Formula & Symmetry & Case & Method & Remark & Result \\
\hline
O3-ScNaO2 & - & p-type transport & r2SCAN+SOC & - & Seebeck coefficient at 300 K (doping 1e+18 per cm³) 695 μV/K; Seebeck coefficient at 300 K (doping 1e+19 per cm³) 498 μV/K; Seebeck coefficient at 300 K (doping 1e+20 per cm³) 309 μV/K; Seebeck coefficient at 300 K (doping 1e+21 per cm³) 150 μV/K \\
LiGa & Fd-3m & holes & HSE06+SOC & - & Seebeck coefficient at 300 K (doping 1e+18 per cm³) -2 μV/K; Seebeck coefficient at 300 K (doping 1e+19 per cm³) -1 μV/K; Seebeck coefficient at 300 K (doping 1e+20 per cm³) 9 μV/K; Seebeck coefficient at 300 K (doping 1e+21 per cm³) 12 μV/K \\
α-BaTiP2O8 & - & electron transport & r2SCAN+SOC & - & Seebeck coefficient at 300 K (doping 1e+18 per cm³) -732 μV/K; Seebeck coefficient at 300 K (doping 1e+19 per cm³) -533 μV/K; Seebeck coefficient at 300 K (doping 1e+20 per cm³) -335 μV/K; Seebeck coefficient at 300 K (doping 1e+21 per cm³) -136 μV/K \\
tetragonal Ca2As & I4/mmm & p-type transport & r2SCAN+SOC & The undoped crystal's own electrons and holes change the coefficient by 10 μV/K or more up to 10²¹ per cm³ at 300 K, up to 10²¹ at 600 K and up to 10²¹ at 900 K, and the second set's often at heavier doping and lower temperature too. Those values, of which some even have their sign reversed, hang on the overlap, and on giving electrons and holes the same relaxation time. r2SCAN can close a real gap. HSE06 gives these bands a gap of 0.39 eV & Seebeck coefficient at 300 K (doping 1e+18 per cm³) -16 μV/K; Seebeck coefficient at 300 K (doping 1e+19 per cm³) -14 μV/K; Seebeck coefficient at 300 K (doping 1e+20 per cm³) 7 μV/K; Seebeck coefficient at 300 K (doping 1e+21 per cm³) 57 μV/K \\
monoclinic Sb2Te5 & C2/m & electron transport & HSE06+SOC & - & Seebeck coefficient at 300 K (doping 1e+18 per cm³) -364 μV/K; Seebeck coefficient at 300 K (doping 1e+19 per cm³) -180 μV/K; Seebeck coefficient at 300 K (doping 1e+20 per cm³) -56 μV/K \\
half-Heusler NiHoSb & - & p-type transport & r2SCAN+SOC & The undoped crystal's own electrons and holes change the coefficient by 10 μV/K or more up to 10¹⁹ per cm³ at 600 K and up to 10²⁰ at 900 K, and the second set's often at heavier doping and lower temperature too. Those values hang on the gap, and on giving electrons and holes the same relaxation time. In the DFT code and without spin-orbit coupling, HSE06 gives these bands a gap of 0.44 eV & Seebeck coefficient at 300 K (doping 1e+18 per cm³) 476 μV/K; Seebeck coefficient at 300 K (doping 1e+19 per cm³) 284 μV/K; Seebeck coefficient at 300 K (doping 1e+20 per cm³) 119 μV/K; Seebeck coefficient at 300 K (doping 1e+21 per cm³) 32 μV/K \\
tetragonal tungsten oxytetrachloride (WOCl4) & I4 & p-type transport & HSE06+SOC & The holes are so heavy that they may hop rather than move in bands, which the calculation assumes & Seebeck coefficient at 300 K (doping 1e+18 per cm³) 803 μV/K; Seebeck coefficient at 300 K (doping 1e+19 per cm³) 604 μV/K; Seebeck coefficient at 300 K (doping 1e+20 per cm³) 406 μV/K; Seebeck coefficient at 300 K (doping 1e+21 per cm³) 206 μV/K \\
chalcopyrite CdSnP2 & I-42d & holes & HSE06+SOC & - & Seebeck coefficient at 300 K (doping 1e+18 per cm³) 441 μV/K; Seebeck coefficient at 300 K (doping 1e+19 per cm³) 262 μV/K; Seebeck coefficient at 300 K (doping 1e+20 per cm³) 131 μV/K; Seebeck coefficient at 300 K (doping 1e+21 per cm³) 45 μV/K \\
PbZnF6 & R-3 & holes & r2SCAN+SOC & - & Seebeck coefficient at 300 K (doping 1e+18 per cm³) 776 μV/K; Seebeck coefficient at 300 K (doping 1e+19 per cm³) 578 μV/K; Seebeck coefficient at 300 K (doping 1e+20 per cm³) 379 μV/K; Seebeck coefficient at 300 K (doping 1e+21 per cm³) 182 μV/K \\
monoclinic sodium zinc orthosilicate (Na2ZnSiO4) & Pc & p-type transport & r2SCAN+SOC & The holes are so heavy that they may hop rather than move in bands, which the calculation assumes & Seebeck coefficient at 300 K (doping 1e+18 per cm³) 750 μV/K; Seebeck coefficient at 300 K (doping 1e+19 per cm³) 552 μV/K; Seebeck coefficient at 300 K (doping 1e+20 per cm³) 354 μV/K; Seebeck coefficient at 300 K (doping 1e+21 per cm³) 166 μV/K \\
triclinic AlInZnTeSe3 & P1 & electron transport & HSE06+SOC & - & Seebeck coefficient at 300 K (doping 1e+18 per cm³) -280 μV/K; Seebeck coefficient at 300 K (doping 1e+19 per cm³) -111 μV/K; Seebeck coefficient at 300 K (doping 1e+20 per cm³) -40 μV/K \\
AlRhF6 & R-3 & holes & HSE06+SOC & The holes are so heavy that they may hop rather than move in bands, which the calculation assumes & Seebeck coefficient at 300 K (doping 1e+18 per cm³) 846 μV/K; Seebeck coefficient at 300 K (doping 1e+19 per cm³) 648 μV/K; Seebeck coefficient at 300 K (doping 1e+20 per cm³) 449 μV/K; Seebeck coefficient at 300 K (doping 1e+21 per cm³) 249 μV/K \\
orthorhombic BeCdS2 & Pmc21 & electron transport & r2SCAN+SOC & - & Seebeck coefficient at 300 K (doping 1e+18 per cm³) -324 μV/K; Seebeck coefficient at 300 K (doping 1e+19 per cm³) -144 μV/K; Seebeck coefficient at 300 K (doping 1e+20 per cm³) -40 μV/K \\
monoclinic CaZnAsO4F & C2/c & p-type transport & r2SCAN+SOC & - & Seebeck coefficient at 300 K (doping 1e+18 per cm³) 738 μV/K; Seebeck coefficient at 300 K (doping 1e+19 per cm³) 540 μV/K; Seebeck coefficient at 300 K (doping 1e+20 per cm³) 344 μV/K; Seebeck coefficient at 300 K (doping 1e+21 per cm³) 157 μV/K \\
Ag2Al2TeS3 & C2 & electrons & HSE06+SOC & - & Seebeck coefficient at 300 K (doping 1e+18 per cm³) -304 μV/K; Seebeck coefficient at 300 K (doping 1e+19 per cm³) -129 μV/K; Seebeck coefficient at 300 K (doping 1e+20 per cm³) -35 μV/K \\
rhombohedral YTlS2 & R-3m & electron transport & r2SCAN+SOC & - & Seebeck coefficient at 300 K (doping 1e+18 per cm³) -612 μV/K; Seebeck coefficient at 300 K (doping 1e+19 per cm³) -414 μV/K; Seebeck coefficient at 300 K (doping 1e+20 per cm³) -221 μV/K; Seebeck coefficient at 300 K (doping 1e+21 per cm³) -66 μV/K \\
CsPrS2 & R-3m & electrons & HSE06 & - & Seebeck coefficient at 300 K (doping 1e+18 per cm³) -519 μV/K; Seebeck coefficient at 300 K (doping 1e+19 per cm³) -322 μV/K; Seebeck coefficient at 300 K (doping 1e+20 per cm³) -143 μV/K; Seebeck coefficient at 300 K (doping 1e+21 per cm³) -38 μV/K \\
Mg2V2O7 & P-1 & electrons & r2SCAN+SOC & The electrons are so heavy that they may hop rather than move in bands, which the calculation assumes & Seebeck coefficient at 300 K (doping 1e+18 per cm³) -734 μV/K; Seebeck coefficient at 300 K (doping 1e+19 per cm³) -535 μV/K; Seebeck coefficient at 300 K (doping 1e+20 per cm³) -337 μV/K; Seebeck coefficient at 300 K (doping 1e+21 per cm³) -141 μV/K \\
Al2SiSe & I-42d & electrons & HSE06+SOC & - & Seebeck coefficient at 300 K (doping 1e+18 per cm³) -436 μV/K; Seebeck coefficient at 300 K (doping 1e+19 per cm³) -246 μV/K; Seebeck coefficient at 300 K (doping 1e+20 per cm³) -100 μV/K; Seebeck coefficient at 300 K (doping 1e+21 per cm³) -27 μV/K \\
ZnSn2F6 & P21/c & holes & r2SCAN+SOC & - & Seebeck coefficient at 300 K (doping 1e+18 per cm³) 697 μV/K; Seebeck coefficient at 300 K (doping 1e+19 per cm³) 499 μV/K; Seebeck coefficient at 300 K (doping 1e+20 per cm³) 304 μV/K; Seebeck coefficient at 300 K (doping 1e+21 per cm³) 130 μV/K \\
chondrodite (Mg5Si2O8F2) & - & electron transport & HSE06+SOC & - & Seebeck coefficient at 300 K (doping 1e+18 per cm³) -387 μV/K; Seebeck coefficient at 300 K (doping 1e+19 per cm³) -198 μV/K; Seebeck coefficient at 300 K (doping 1e+20 per cm³) -60 μV/K \\
monoclinic MoMg3N4 & C2/m & electron transport & HSE06+SOC & - & Seebeck coefficient at 300 K (doping 1e+18 per cm³) -556 μV/K; Seebeck coefficient at 300 K (doping 1e+19 per cm³) -359 μV/K; Seebeck coefficient at 300 K (doping 1e+20 per cm³) -175 μV/K; Seebeck coefficient at 300 K (doping 1e+21 per cm³) -68 μV/K \\
alpha-RbN3 & I4/mcm & electrons & r2SCAN+SOC & - & Seebeck coefficient at 300 K (doping 1e+18 per cm³) -529 μV/K; Seebeck coefficient at 300 K (doping 1e+19 per cm³) -333 μV/K; Seebeck coefficient at 300 K (doping 1e+20 per cm³) -154 μV/K; Seebeck coefficient at 300 K (doping 1e+21 per cm³) -62 μV/K \\
monoclinic Zn2HgSe3 & Cc & p-type transport & HSE06+SOC & - & Seebeck coefficient at 300 K (doping 1e+18 per cm³) 485 μV/K; Seebeck coefficient at 300 K (doping 1e+19 per cm³) 292 μV/K; Seebeck coefficient at 300 K (doping 1e+20 per cm³) 127 μV/K; Seebeck coefficient at 300 K (doping 1e+21 per cm³) 43 μV/K \\